## CaCo2Si2 (I4/mmm, #139), -1.2% biaxial strain in the (001) plane
GGA-PBEsol results
min. optical phonon freq. at Γ (imag. as negative): 219.7 1/cm

## Ru3Ga2Ge (Cmmm)
r²SCAN results
minimum ruthenium–germanium bond distance d_min: 2.55 angstrom
minimum ruthenium–gallium bond distance d_min: 2.60 angstrom

## Cr3Rh7 (Amm2), (102) surface
r²SCAN results
specific surface energy: 2.34 J m⁻²

## Sr2Pt3Si5 (Ibam)
r²SCAN results
single-crystal elastic constant C11: 212 GPa
single-crystal elastic constant C12: 85.8 GPa
single-crystal elastic constant C13: 83.8 GPa
single-crystal elastic constant C22: 171 GPa
single-crystal elastic constant C23: 90.2 GPa
single-crystal elastic constant C33: 176 GPa

## BiSeI (Pnma)
r²SCAN results
directionally averaged hole effective mass (harmonic mean): 1.229 m_0

## Ti2Pd3Cu2 (C2/m, #12)
r²SCAN results
bare plasma frequency ωpl: 2.85 eV
RMS Fermi velocity: 2.84 ×10⁵ m/s
ρ0λ product: 19.7 ×10⁻¹⁶ Ω m²
minimum plasma energy ħω_p: 2.36 eV
maximum plasma energy ħω_p: 3.22 eV
ρλ along the most favorable axis: 15.5 ×10⁻¹⁶ Ω m²

## KHgIn3 (I4mm)
r²SCAN results
Vzz at the K nucleus: 0.63 ×10²¹ V/m²
quadrupole asymmetry parameter for potassium: 0.00
modulus of the potassium nuclear quadrupole coupling e²Qq/h: 0.916 MHz
highest ν_NQR(K): 0.458 MHz

## C17H15ClO (P-1, #2)
r²SCAN+rVV10 results
mean Bader basin volume V_Bader of C: 10.2 Å³
mean Bader basin volume V_Bader of H: 6.4 Å³
mean Bader basin volume V_Bader of O: 17.8 Å³
mean Bader basin volume V_Bader of Cl: 29.3 Å³

## Cu2InGaSe4 (I-4, #82)
HSE results
theoretical bandgap: 1.08 eV

## Ba2Au2Sn (Immm, #71), -3% biaxial strain in the (100) plane
AM05 results
theoretical bandgap: 0.00 eV

## C15H14O3 (Pc, #7)
r²SCAN+rVV10 results
hole mass along the b-axis: 6.4 m_0
hole effective mass at 3° from the c axis: 19 m_0

## KAsF6 (R-3m, #166)
r²SCAN results
electron density-of-states effective mass: 0.87 m_0
effective density of states for electrons at room temperature: 2e+19 cm⁻³
gap to the next-higher conduction band: 4.60 eV
hole eff. mass: 4.2 m_0
hole DOS mass mdh: 4.3 m_0
VB effective density of states at room temperature: 2.3e+20 cm⁻³

## baddeleyite (ZrO2), Nb-Si pair (Nb_Zr–Si_Zr)
HSE results
remark: some electrons of Si_Zr(-2) may be the host's own
E_bind ((Nb_Zr-Si_Zr)^3- from Nb_Zr^1- + Si_Zr^2-, energy released on pairing): -0.17 eV

## C13H14F2N6O2 (P-1)
r²SCAN+rVV10 results
enthalpy of formation: -0.24 eV atom⁻¹

## single-layer PdSe2 in contact with ZrN(100)
r²SCAN+rVV10 with HSE06 band edges results
remark: the sheet didn't stay whole; this method failed a lab check: a barrier's change between two contacts, against spectra
n-type Schottky barrier: 1.009 eV
p-type Schottky barrier: 1.236 eV

## a-AlSiTaYOx (Al:Si:Ta:Y = 32:32:22:14)
a learned potential results
mass density: 4.160 g cm⁻³
number density of atoms: 72.191 atoms/nm³
mean coordination number (CN) of cations: 4.781

## Mg2GaCr3S8 (R-3m, #166)
r²SCAN results
E(VB) − E(VB−1) in the spin channel of the valence-band maximum: 0.00 eV

## CoPt (P-3m1, #164), on the lattice of CoNi
GGA-PBEsol results
density of states N(E) averaged over approximately EF ± 0.2 eV: 0.660 states/eV per atom
mean magnitude of the group velocity on the Fermi surface: 5.267 10⁵ m/s
degree of spin polarisation around EF: -14.90 %
maximum local spin moment: 1.615 μ_B
lab value: unstrained CoPt (CuAuI type, P4/mmm): ordered moment 1.6 μB (for Co, ordered)

## V4FeW3 (Im-3m), +5.4% shear strain between [110] and [001]
r²SCAN results
min. optical phonon freq. at Γ (imag. as negative): 138.1 1/cm

## wurtzite GaN (P63mc), B on Ga's site next to Cd on Ga's site
HSE results
donor level (1+/0) above Ev: 0.03 eV
donor level (1+/0) below Ec: 3.17 eV
acceptor level (0/1−) above Ev: 0.61 eV
acceptor level (0/1−) below Ec: 2.59 eV

## rock-salt TaC, substitutional Y on the Ta site (Y_Ta), 1 in 16
r²SCAN+SOC results
remark: doubtful
ΔE_sub: 0.70 eV

## Sc2Se3 (C2/c)
evGW0@r²SCAN results
theoretical direct band gap: 2.226 eV
lab value: Sc2Se3 (Fddd): band gap 2.13 eV

## InAlSe3 (Cmc21, #36), at 600 K
r²SCAN+rVV10 results
a-axis phonon thermal conductivity κph: 2.0 W m-1 K-1
phonon thermal conductivity along b: 0.47 W m-1 K-1
lattice thermal conductivity κl in the c direction: 1.9 W m-1 K-1

## KRhHF6 (P1, #1)
r²SCAN results
Js: 0.096 T